Simulation summary

According to r²SCAN+U, LuCrO2 (lutetium chromium oxide) [P2/c] has a hole effective mass along [010] of 0.43 m₀, an effective mass of holes at 13° to the c-axis of 1.1 m₀ and a hole effective mass at 13° from the a* axis of 3.2 m₀.
According to HSE06 + spin-orbit coupling, conduction electrons in SrSnS2 (strontium tin sulfide) [Cm] has a thermoelectric power (TEP) at 300 K with doping of 1e+18 per cubic centimetre of -390 μV/K, a thermoelectric power (TEP) at 300 K with doping of 1e+19 per cubic centimetre of -198 μV/K and a thermoelectric power (TEP) at 300 K with doping of 1e+20 per cubic centimetre of -59 μV/K.
At the r²SCAN level, Cu2HgSiSe2S2 [C2] (at 300 K) shows a Λ_median of heat-carrying phonons of 56 nm, a median phonon group velocity (heat-carrying modes) of 2.0 km/s and a τ_median of heat-conducting phonons of 30 ps.
At the r²SCAN with HSE06 band edges level, magnesium replacing indium (MgIn) in In4Sn3O12 (indium tin oxide) [P1] (site 1a at 0.53 0.29 0.18) shows a zero-phonon transition energy for electron capture by the q = 0 defect of 1.60 eV, a lattice reorganization energy λ (e⁻ capture, initial q = 0) of 1.03 eV, a mean phonon energy of the q → q − 1 electron-capture transition with q = 0 of 51 meV, a lower-bound Huang-Rhys factor for capture of an electron by the defect with charge 0 of 20.0 and a classical barrier for nonradiative electron capture in the 0 charge state of 0.08 eV.
At the r²SCAN level, a neutral strontium monovacancy (VSr) in strontium hexagallate magnetoplumbite (Sr-rich) shows an unrelaxed defect formation energy of 11.59 eV.
At the r²SCAN level, SrPdWO6 (strontium palladium tungsten oxide) [P312] shows a modulus of elasticity in shear of 42.8 GPa, an elastic modulus (E) of 113 GPa, a transverse contraction ratio of 0.32, a ρ_calc of 6.25 g/cm^3, a bulk modulus of 93.8 GPa and a universal anisotropy of 0.83.
At the r²SCAN + spin-orbit coupling level, electrons in Ba7Bi4O [C2/m] (remark: The undoped crystal's own electrons and holes change the coefficient by 10 μV/K or more up to 10¹⁸ per cm³ at 900 K, and the second set's often at heavier doping and lower temperature too. Those values hang on the gap, and on giving electrons and holes the same relaxation time. r2SCAN usually makes a gap too narrow. HSE06 gives these bands a gap of 1.09 eV) shows a peak relaxation-time-normalized power factor at 300 K of 11 ×10¹⁰ W/(m K² s), a peak relaxation-time-normalized power factor at 600 K of 18 ×10¹⁰ W/(m K² s) and a peak relaxation-time-normalized power factor at 900 K of 21 ×10¹⁰ W/(m K² s).
According to r²SCAN+U, Ti2GeO5 [P2_1/c] has a mean atomic volume of 11.9 Å^3/atom.
According to r²SCAN+D3(BJ)-ATM, Cs5CuO2Te [P4/mmm] (remark: doubtful) has a hole eff. mass (directional harmonic avg.) of 2.414 m₀.
According to r²SCAN with HSE06 band edges, S vacancy in RbCu2VS4 [Ama2] (site 4b at 0.25 0.3 0.51) (remark: further charges may be stable) has an emission bandwidth at 300 K for hole capture by a center of charge 0 of 0.35 eV.
According to a thermal average over PBEsol's bands (fitted to HSE06's, with spin-orbit coupling), chalcopyrite copper aluminum disulfide has a m*_h,cond (HSE06 bands) of 1.255 m₀.
At the vdW-DF2 level, YAuSTe [R-3m] (remark: without LO-TO splitting) shows a maximum zone-center phonon frequency (no LO-TO splitting) of 257 1/cm.
At the r²SCAN level, BaSr3Nb4O12 (barium strontium niobium oxide) [P4/mmm] shows a volume-normalised absorption cross-section of a small spherical particle in water over 400–700 nm of 12 μm²/μm³ and a volume-normalised absorption cross-section of a small spherical particle in water over 700–1350 nm of 52 μm²/μm³.
At the r²SCAN+rVV10 level, amorphous Ti63Si24La13 oxide (remark: a learned potential made the glass) shows a Cahill-Watson-Pohl minimum thermal conductivity at T = 300 K of 1.0 W/mK, a Cahill–Pohl κ_min in the high-temperature limit of 1.2 W/mK, a longitudinal acoustic velocity of 5.55 km/s and a transverse acoustic velocity of 3.02 km/s.
At the r²SCAN level, PrNiSi2 (praseodymium nickel silicide) [Cmcm] shows a modulus of elasticity in shear of 72.9 GPa, an elastic modulus (E) of 182 GPa, a transverse contraction ratio of 0.25, a ρ_calc of 6.08 g/cm^3, a bulk modulus of 120 GPa and a universal anisotropy of 0.24.
At the PET-OMAD-S (machine-learned potential) level, AgZnTe2 (silver zinc telluride) [Amm2] shows a bulk modulus of 49 GPa.
At the r²SCAN with HSE06 band edges level, a magnesium self-interstitial (Mg_i) in rutile magnesium fluoride (in the growth that favours it most) (remark: further charges may be stable) shows a formation energy E_f of the defect with charge +2 for a Fermi level at the top of the valence band of -10.65 eV, a formation energy E_f of the defect with charge +1 for a Fermi level at the top of the valence band of -2.44 eV and a formation energy E_f of the defect with charge 0 for a Fermi level at the top of the valence band of 5.48 eV.
At the r²SCAN with HSE06 band edges level, Ge on Te's site in Ge(TeO3)2 [P21/c] (remark: further charges may be stable) shows a number of unpaired electrons in the 0 charge state of 0.00, a number of unpaired electrons in the -1 charge state of 1 and a number of unpaired electrons in the -2 charge state of 0.00.
According to r²SCAN shifted to the HSE06 gap + spin-orbit coupling, SrPb2SnBr8 [P2/m] has a static refractive index n(0) of 2.15, a high-frequency dielectric constant of 4.63, a n(589 nm) of 2.31, a birefringence Δn at long wavelengths of 0.022, a birefringence value (Δn) at λ = 589 nm of 0.026 and an energy at which direct absorption first reaches 1 per micrometre of 2.81 eV.
According to r²SCAN, ZnIn6Ga intermetallic [Amm2] has a number of 4s electrons per gallium atom in filled states of 1.4, a Ga 4s-band center vs. E_F (occupied states) of -5.18 eV, a number of 4p electrons per gallium atom in filled states of 1.9 and a Ga 4p-band center vs. E_F (occupied states) of -3.46 eV.
According to HSE, Ga2AlBAs4 [P3m1] (on the lattice of Ga2AlBP4) has a computed E_g^dir of 0.850 eV.
According to PET-OMat-S (machine-learned potential), TaTiMo2P4 (tantalum titanium molybdenum phosphide) [Amm2] (remark: without LO-TO splitting) has a maximum zone-center phonon frequency (no LO-TO splitting) of 408 1/cm.
According to r²SCAN, V7Au intermetallic [I4/mmm] has an average Bader volume of V of 12.4 Å3 and an average Bader volume of Au of 22.2 Å3.
According to r²SCAN, BiTaS4 (bismuth tantalum sulfide) [Pnna] has an onset energy of strong light absorption (abs. coeff. 10/μm) of 1.222 eV, a reflectance at 589 nm of 50.15 %, a n(589 nm) of 4.265, an optical constant k at λ = 589 nm of 2.551, a n(193 nm) of 1.598 and an optical constant k at λ = 193 nm of 1.697.